DFT results

r2SCAN run on intermetallic BaSr₄Ni in C2/c, #15 finished: elastic constant C44 = 9.9 GPa, elastic constant C55 = 11.0 GPa, elastic constant C66 = 7.5 GPa, elastic constant C15 = -0.3 GPa, elastic constant C25 = 2.3 GPa, elastic constant C35 = -2.0 GPa
r2SCAN run on Mg2PtSn in Cmc21 finished: elastic constant C11 = 119 GPa, elastic constant C12 = 71.5 GPa, elastic constant C13 = 54.3 GPa, elastic constant C22 = 110 GPa, elastic constant C23 = 70.9 GPa, elastic constant C33 = 126 GPa